First-principles data

Calculations on ReCoGe (P6₃/mmc, #194) with PBEsol+DMFT yield an electronic heat capacity coefficient γ of 12.357 mJ/(mol K²).
With PBEsol+DMFT, we obtain for Ti₃Sn (Pm-3m, #221) an electronic heat capacity coefficient γ of 18.356 mJ/(mol K²).
Calculations on Cu₂TiTe₃ (P2₁/m, #11) with PBEsol+DMFT yield an electronic heat capacity coefficient γ of 2.376 mJ/(mol K²).
Calculations on ordered Mo₀.₅W₀.₅ (P4/nmm, #129) with PBEsol+DMFT yield an electronic heat capacity coefficient γ of 1.441 mJ/(mol K²).
Calculations on Y3PdZn2 (P4/mmm) (-2.4% uniaxial strain along [001]) with PBEsol+DMFT yield an electronic heat capacity coefficient γ of 9.336 mJ/(mol K²).
Calculations on TiFeCoSi (F-43m) with PBEsol+DMFT yield an electronic heat capacity coefficient γ of 21.908 mJ/(mol K²).
Calculations on PdMn₇ (Fm-3m, #225) (-3% (001) biaxial strain) with PBEsol+DMFT yield an electronic heat capacity coefficient γ of 64.680 mJ/(mol K²).
Calculations on Sc2TiO (P63/mmc) (+2% biaxial strain in the (0001) plane, other dimensions held) with PBEsol+DMFT yield an electronic heat capacity coefficient γ of 9.864 mJ/(mol K²).
With PBEsol+DMFT, we obtain for BaCuTeO6 (P-31c) an electronic heat capacity coefficient γ of 11.610 mJ/(mol K²).
With PBEsol+DMFT, we obtain for V6Nb (R-3) an electronic heat capacity coefficient γ of 33.509 mJ/(mol K²).
Calculations on Zr₂Ni₄GaSb (P-3m1, #164) (uniaxial strain ε = -1% along [1-100]) with PBEsol+DMFT yield an electronic heat capacity coefficient γ of 11.992 mJ/(mol K²).
Calculations on MnCo₂ (Cmcm, #63) with PBEsol+DMFT yield an electronic heat capacity coefficient γ of 12.555 mJ/(mol K²).
Calculations on MoCo₄Pt (F-43m, #216) (+3% (001) biaxial strain) with PBEsol+DMFT yield an electronic heat capacity coefficient γ of 54.960 mJ/(mol K²).
With PBEsol+DMFT, we obtain for CsCl-type VRu an electronic heat capacity coefficient γ of 9.470 mJ/(mol K²).
With PBEsol+DMFT, we obtain for VNi2Zn (P4/mmm) an electronic heat capacity coefficient γ of 8.768 mJ/(mol K²).
With PBEsol+DMFT, we obtain for Fe5Si (P-62m) (+1% biaxial strain in the (0001) plane) an electronic heat capacity coefficient γ of 56.988 mJ/(mol K²).
With PBEsol+DMFT, we obtain for NbCrC2 (P4/mmm) an electronic heat capacity coefficient γ of 24.432 mJ/(mol K²).
With PBEsol+DMFT, we obtain for Co3Ni2 (P4/mmm) (+2.25% biaxial strain in the (110) plane) an electronic heat capacity coefficient γ of 95.60 mJ/(mol K²).
Calculations on chromium gallium carbide MAX phase (Cr2GaC) (P6₃/mmc, #194) (uniaxial strain ε = +1% along [0001]) with PBEsol+DMFT yield an electronic heat capacity coefficient γ of 10.344 mJ/(mol K²). Measurements on unstrained Cr2GaC (Cr2AlC type, P63/mmc) find a Sommerfeld coefficient of 20.248 mJ/(mol K²) (specific heat).
Calculations on TaCoP (Pnma) with PBEsol+DMFT yield an electronic heat capacity coefficient γ of 6.243 mJ/(mol K²).
Calculations on a (100)-oriented TbNi₂P₂ surface (I4/mmm, #139) (5.7 Å slab) with PBEsol+DMFT yield an electronic heat capacity coefficient γ of 8.805 mJ/(mol K²).
Calculations on LaScPd₂ (P4/mmm, #123) with PBEsol+DMFT yield an electronic heat capacity coefficient γ of 8.800 mJ/(mol K²).
With PBEsol+DMFT, we obtain for vanadium disilicide (VSi₂) (Fm-3m, #225) an electronic heat capacity coefficient γ of 12.684 mJ/(mol K²). Experiment gives VSi2 (P6222) a Sommerfeld coefficient of 6.06 mJ/(mol K²) (low-temperature specific heat).
With PBEsol+DMFT, we obtain for Hf₂NbS₅Te (P3m1, #156) an electronic heat capacity coefficient γ of 9.099 mJ/(mol K²).